Simulation summary

calcium magnesium tungstate (P2<sub>1</sub>/c, no. 14), vacant O site (Va<sub>O</sub>), Wyck. 4e, frac. coords [0.26, 0.72, 0.45] by r2SCAN with HSE06 band edges (remark: further charges may be stable) -> number of unpaired electrons (q = +2) 0.00, number of unpaired electrons (q = +1) 1, number of unpaired electrons (q = 0) 0.00
Sc(TeO<sub>3</sub>)F (Pnna, no. 52), H interstitial defect (H<sub>i</sub>) by r2SCAN with HSE06 band edges -> number of unpaired electrons (q = +1) 0.00, number of unpaired electrons (q = 0) 1, number of unpaired electrons (q = -1) 0.00
ScGeSbO<sub>6</sub> (P4<sub>2</sub>nm, no. 102), vacant Sb site (Va<sub>Sb</sub>) by r2SCAN with HSE06 band edges -> number of unpaired electrons (q = +2) 1, number of unpaired electrons (q = 0) 1, number of unpaired electrons (q = -1) 0.00, number of unpaired electrons (q = -2) 1, number of unpaired electrons (q = -3) 0.00
Cu<sub>2</sub>InAlS<sub>4</sub> (I-42m, no. 121), In antisite on the Cu site (In<sub>Cu</sub>) by r2SCAN with HSE06 band edges -> number of unpaired electrons (q = +2) 0.00, number of unpaired electrons (q = +1) 1, number of unpaired electrons (q = 0) 0.00
Li<sub>4</sub>WO<sub>5</sub> (P-1, no. 2), interstitial Li (Li<sub>i</sub>) by r2SCAN with HSE06 band edges (remark: further charges may be stable) -> number of unpaired electrons (q = +1) 0.00, number of unpaired electrons (q = 0) 1
Ga4SnO7 (Pmn21), Cr on Ga's site, site 4b at 0.24 0.68 0.02 by r2SCAN with HSE06 band edges (remark: further charges may be stable) -> number of unpaired electrons (q = +2) 1, number of unpaired electrons (q = +1) 2, number of unpaired electrons (q = 0) 3, number of unpaired electrons (q = -1) 4
half-Heusler TaCoSn, vacant Co site (Va<sub>Co</sub>) by r2SCAN with HSE06 band edges -> number of unpaired electrons (q = +3) 2, number of unpaired electrons (q = +2) 1, number of unpaired electrons (q = +1) 0.00
SrSc<sub>2</sub>F<sub>8</sub> (C2/m, no. 12), interstitial Sc (Sc<sub>i</sub>) by r2SCAN with HSE06 band edges -> number of unpaired electrons (q = +3) 0.00, number of unpaired electrons (q = +2) 1
ordered Mg<sub>0.5</sub>Cd<sub>0.5</sub>Te (Pmn2<sub>1</sub>, no. 31), interstitial Cd (Cd<sub>i</sub>) by r2SCAN+rVV10 with HSE06 band edges (remark: further charges may be stable) -> number of unpaired electrons (q = +2) 0.00, number of unpaired electrons (q = +1) 1, number of unpaired electrons (q = 0) 0.00
Tb<sub>3</sub>CuSnS<sub>7</sub> (P6<sub>3</sub>, no. 173), substitutional Sb impurity at the Sn site (Sb<sub>Sn</sub>) by r2SCAN with HSE06 band edges -> number of unpaired electrons (q = +1) 0.00, number of unpaired electrons (q = 0) 1, number of unpaired electrons (q = -1) 0.00
Ba3Sc(CO3)F7 (Cmcm), S on F's site, site 16h at 0.12 0.24 0.5 by r2SCAN with HSE06 band edges (remark: further charges may be stable) -> number of unpaired electrons (q = +3) 0.00, number of unpaired electrons (q = +2) 1, number of unpaired electrons (q = +1) 0.00, number of unpaired electrons (q = 0) 1, number of unpaired electrons (q = -1) 0.00
calcium pyroantimonate (Imma, no. 74), substitutional F impurity at the O site (F<sub>O</sub>), 8h site at (0, 0.09, 0.27) by r2SCAN with HSE06 band edges -> number of unpaired electrons (q = +1) 0.00, number of unpaired electrons (q = 0) 1, number of unpaired electrons (q = -1) 0.00
orthorhombic MgB<sub>12</sub>C<sub>2</sub>, vacant B site (Va<sub>B</sub>), 8h site at (0, 0.09, 0.68) by r2SCAN with HSE06 band edges -> number of unpaired electrons (q = +2) 1, number of unpaired electrons (q = 0) 1, number of unpaired electrons (q = -1) 2, number of unpaired electrons (q = -2) 1
La3AlO6 (Cmc21), O vacancy, site 8b at 0.16 0.01 0.27 by r2SCAN with HSE06 band edges -> number of unpaired electrons (q = +2) 0.00, number of unpaired electrons (q = +1) 1, number of unpaired electrons (q = 0) 0.00, number of unpaired electrons (q = -1) 1, number of unpaired electrons (q = -2) 2
ordered Ga<sub>0.5</sub>Al<sub>1.5</sub>O<sub>3</sub> (R-3, no. 148), vacant Ga site (Va<sub>Ga</sub>) by r2SCAN with HSE06 band edges (remark: further charges may be stable) -> number of unpaired electrons (q = -2) 1, number of unpaired electrons (q = -3) 0.00
Mg<sub>2</sub>In<sub>2</sub>Se<sub>5</sub> (P-3m1, no. 164), Se antisite on the In site (Se<sub>In</sub>) by r2SCAN+rVV10 with HSE06 band edges -> number of unpaired electrons (q = +1) 0.00, number of unpaired electrons (q = 0) 1, number of unpaired electrons (q = -1) 0.00
Ag<sub>2</sub>BeGeSe<sub>4</sub> (I-4, no. 82), Ge antisite on the Se site (Ge<sub>Se</sub>) by r2SCAN with HSE06 band edges -> number of unpaired electrons (q = +1) 1, number of unpaired electrons (q = 0) 0.00, number of unpaired electrons (q = -1) 1
Sn<sub>2</sub>(SO<sub>4</sub>)<sub>3</sub> (P-1, no. 2), substitutional N impurity at the O site (N<sub>O</sub>), site multiplicity 2, Wyckoff letter i, coordinates 0.31, 0.77, 0.03 by r2SCAN+rVV10 with HSE06 band edges -> number of unpaired electrons (q = +1) 0.00, number of unpaired electrons (q = 0) 1, number of unpaired electrons (q = -1) 0.00
Li<sub>3</sub>Zn<sub>2</sub>SbO<sub>6</sub> (C2/m, no. 12), substitutional W impurity at the Sb site (W<sub>Sb</sub>) by r2SCAN with HSE06 band edges -> number of unpaired electrons (q = +1) 0.00, number of unpaired electrons (q = 0) 1, number of unpaired electrons (q = -1) 2
AgGaSiSe<sub>4</sub> (I-4, no. 82), substitutional Sn impurity at the Ga site (Sn<sub>Ga</sub>) by r2SCAN+rVV10 with HSE06 band edges -> number of unpaired electrons (q = +1) 0.00, number of unpaired electrons (q = 0) 1, number of unpaired electrons (q = -1) 0.00
PtP2S6 (C2), Pt vacancy by r2SCAN+rVV10 with HSE06 band edges (remark: further charges may be stable) -> number of unpaired electrons (q = +1) 1, number of unpaired electrons (q = 0) 0.00, number of unpaired electrons (q = -3) 1
YAuS<sub>2</sub> (R-3m, no. 166), substitutional F impurity at the S site (F<sub>S</sub>) by r2SCAN+rVV10 with HSE06 band edges -> number of unpaired electrons (q = +1) 0.00, number of unpaired electrons (q = 0) 1, number of unpaired electrons (q = -1) 0.00
WMoS4 (P-3m1), Fe on W's site by r2SCAN+rVV10 with HSE06 band edges (remark: further charges may be stable) -> number of unpaired electrons (q = +1) 1, number of unpaired electrons (q = 0) 2, number of unpaired electrons (q = -1) 3
Ag<sub>2</sub>InGaSe<sub>4</sub> (I-4, no. 82), vacant Se site (Va<sub>Se</sub>) by r2SCAN+rVV10 with HSE06 band edges (remark: further charges may be stable) -> number of unpaired electrons (q = +2) 0.00, number of unpaired electrons (q = 0) 0.00, number of unpaired electrons (q = -1) 1
ZnGa<sub>3</sub>ON<sub>3</sub> (P1, no. 1), vacant N site (Va<sub>N</sub>), position 1a, x/a = 0.15, y/b = 0.33, z/c = 0.44 by r2SCAN with HSE06 band edges (remark: further charges may be stable) -> number of unpaired electrons (q = +3) 0.00, number of unpaired electrons (q = +1) 0.00, number of unpaired electrons (q = 0) 1
orthorhombic perovskite calcium zirconium trioxide, substitutional Li impurity at the Ca site (Li<sub>Ca</sub>) by r2SCAN with HSE06 band edges -> number of unpaired electrons (q = +1) 0.00, number of unpaired electrons (q = 0) 1, number of unpaired electrons (q = -1) 0.00
lithium selenoindate (Pna2<sub>1</sub>, no. 33), substitutional Sn impurity at the In site (Sn<sub>In</sub>) by r2SCAN+rVV10 with HSE06 band edges -> number of unpaired electrons (q = +1) 0.00, number of unpaired electrons (q = 0) 1, number of unpaired electrons (q = -1) 0.00
spinel magnesium thioindate, vacant In site (Va<sub>In</sub>) by r2SCAN with HSE06 band edges (remark: further charges may be stable) -> number of unpaired electrons (q = +3) 0.00, number of unpaired electrons (q = +2) 1, number of unpaired electrons (q = +1) 0.00, number of unpaired electrons (q = -1) 0.00, number of unpaired electrons (q = -3) 0.00
CaZr(SO<sub>4</sub>)<sub>3</sub> (R3c, no. 161), substitutional N impurity at the O site (N<sub>O</sub>), site 18b, x/a = 0.19, y/b = 0.45, z/c = 0.32 by r2SCAN with HSE06 band edges -> number of unpaired electrons (q = +1) 2, number of unpaired electrons (q = 0) 1, number of unpaired electrons (q = -1) 0.00
Be2Si2As3P (C2), O on P's site by r2SCAN with HSE06 band edges -> number of unpaired electrons (q = +1) 0.00, number of unpaired electrons (q = 0) 1, number of unpaired electrons (q = -1) 0.00
Ti<sub>2</sub>O(PO<sub>4</sub>)<sub>2</sub> (P-1, no. 2), substitutional Ta impurity at the Ti site (Ta<sub>Ti</sub>), site multiplicity 2, Wyckoff letter i, coordinates 0.28, 0.77, 0.15 by r2SCAN with HSE06 band edges (remark: further charges may be stable) -> number of unpaired electrons (q = +1) 0.00, number of unpaired electrons (q = 0) 1
bulk Janus 2H-molybdenum sulfoselenide, substitutional F impurity at the S site (F<sub>S</sub>) by r2SCAN+rVV10 with HSE06 band edges -> number of unpaired electrons (q = +1) 0.00, number of unpaired electrons (q = 0) 1